First-principles data

Q: What does MACE-MPA-0 (machine-learned potential) give for CrBa3N3 (space group Cmcm, orthorhombic)?
A: The unit cell volume (28 atoms) is 613.1 Å³.